PET-OMat-S (machine-learned potential) run on tetragonal YIrSi₃ (I4mm) finished: volume of the unit cell = 172.7 Å³, number of formula units Z = 2